Task: estimate the r2SCAN result for Ta2PtGa3 (P63/mmc).
Answer: permittivity at 633 nm (ε1) 6.9 and permittivity at 633 nm (ε2) 17

Q: What does r2SCAN give for ScRu2Ge (P4/mmm, #123)?
A: The permittivity at 633 nm (ε1) is 9.7 and the permittivity at 633 nm (ε2) is 13.

Q: What does r2SCAN give for YbNiGa4 (Cmcm, #63)?
A: The permittivity at 633 nm (ε1) is -6.0 and the permittivity at 633 nm (ε2) is 26.

Task: estimate the r2SCAN result for HfAlSi (Cmcm, #63).
Answer: permittivity at 633 nm (ε1) 7.0 and permittivity at 633 nm (ε2) 24

Q: What does r2SCAN give for V4Mn3Co (Pmmm)?
A: The permittivity at 633 nm (ε1) is 6.0 and the permittivity at 633 nm (ε2) is 23.

Task: estimate the r2SCAN result for Ba2MgAu3As4 (P-4m2, #115).
Answer: permittivity at 633 nm (ε1) 5.1 and permittivity at 633 nm (ε2) 12

Task: estimate the r2SCAN result for NdIr4B4 (P4_2/n, #86).
Answer: permittivity at 633 nm (ε1) 11 and permittivity at 633 nm (ε2) 19

Q: What does r2SCAN give for La2MgPd4Zn3 (P-4m2)?
A: The permittivity at 633 nm (ε1) is -7.9 and the permittivity at 633 nm (ε2) is 11.

Task: estimate the r2SCAN result for La2Zn5Ga3 (Ibam, #72).
Answer: permittivity at 633 nm (ε1) 2.1 and permittivity at 633 nm (ε2) 22

Task: estimate the r2SCAN result for Ba5Ge3 (P4/ncc, #130).
Answer: permittivity at 633 nm (ε1) 8.4 and permittivity at 633 nm (ε2) 15

Q: What does r2SCAN give for Zr3Zn5 (Cmcm, #63)?
A: The permittivity at 633 nm (ε1) is -3.9 and the permittivity at 633 nm (ε2) is 14.

Q: What does r2SCAN give for Mg2PdZn2 (C2/c, #15)?
A: The permittivity at 633 nm (ε1) is -15 and the permittivity at 633 nm (ε2) is 12.